Compound & Space group & System & Method & Result \\
\hline
tetragonal Hf$_3$Mn$_2$In intermetallic & P4/mmm, No. 123 & - & r2SCAN & resistivity–mean free path product along the worst axis 86.2 ×10⁻¹⁶ Ω m² \\
(Ga$_{0.979}$Dy$_{0.021}$)$_2$O$_3$ & C2/m, No. 12 & disordered solid solution & r2SCAN & enthalpy of mixing 6.6 meV/atom; symmetric Margules parameter W 0.808 eV per shared site; crystallographic density D$_x$ 5.99 g/cm³; (V − V$_{Vegard}$)/V$_{Vegard}$ 0.4 % \\
tetragonal Sr$_3$Sc$_2$O$_5$Te & P4/mmm, No. 123 & substitutional P on the O site (PO) (4-fold site), x_P = 20% & r2SCAN & doped-site bond distance d$_{avg}$, averaged over the 2 nearest neighbours 2.642 Å; ΔV$_{atom}$/V$_{atom}$ 25.54 % \\
BaGeTeO6 & P312 & at 300 K & r2SCAN & upper cut-off frequency enclosing 50% of the integrated spectral thermal conductivity κ(ω) 72 cm⁻¹; upper cut-off frequency enclosing 90% of the integrated spectral thermal conductivity κ(ω) 272 cm⁻¹ \\
β-gallia & - & substitutional Ti on the Ga site paired with substitutional Zn on the Ga site (TiGa–ZnGa) & PBE0 & (+1/+2) thermodynamic transition level above the valence band edge 0.69 eV; (0/+1) thermodynamic transition level above the valence band edge 0.98 eV; (-1/0) thermodynamic transition level above the valence band edge 4.46 eV \\
triclinic rubidium titanium oxide Rb$_{18}$Ti$_4$O$_{17}$ & P$\bar{1}$, No. 2 & - & r2SCAN & E$_f$ -2.12 eV per atom \\
monoclinic scandium vanadium gallium carbide Sc$_2$V$_4$Ga$_3$C$_3$ & C2/c, No. 15 & - & r2SCAN & shortest V–C bond length 1.99 Å; shortest Sc–C bond length 2.30 Å; NN Ga–Ga separation 2.64 Å \\
tetragonal Y$_2$Ru$_5$Al$_9$ intermetallic & I4/mmm, No. 139 & - & r2SCAN & plasma energy 2.13 eV; RMS Fermi velocity 4.09 ×10⁵ m/s; ρ$_0$ × λ 48.3 ×10⁻¹⁶ Ω m²; minimum unscreened plasma frequency 2.04 eV; highest plasma frequency ω$_p$ in any direction 2.30 eV; ρλ product along the best axis 43.2 ×10⁻¹⁶ Ω m² \\
orthorhombic MnGaAl intermetallic & Amm2, No. 38 & - & r2SCAN & net magnetization 0.00 μB per atom \\
orthorhombic barium bismuth phosphide Ba$_3$BiP & Pnma, No. 62 & - & r2SCAN+rVV10 & C11 51.7 GPa; C12 19.1 GPa; C13 24.4 GPa; C22 43.9 GPa; C23 21.4 GPa; C33 35.1 GPa \\
rhombohedral strontium rhenium sulfide Sr$_2$Re$_6$S$_{11}$ & R$\bar{3}$c, No. 167 & - & r2SCAN & largest phonon frequency in the Brillouin zone 445 cm⁻¹; first moment of the normalized phonon density of states 234 cm⁻¹; Debye characteristic temperature from the first moment of the phonon spectrum 449 K; width of the largest phonon bandgap 46 cm⁻¹; zero-point energy correction 43.5 meV/atom; specific heat c$_v$ at 298 K 0.255 kJ/(kg K) \\
tetragonal Tl₂CeSe₂Cl₂ & I4/mmm & - & r2SCAN+rVV10 shifted to the HSE06 gap & zero-frequency electronic refractive index 2.52; high-frequency relative permittivity 6.35; 589 nm refractive index 2.64; zero-frequency electronic birefringence Δn(0) 0.361; Δn at 589 nm 0.098; direct absorption edge (α = 1 μm⁻¹) 1.29 eV \\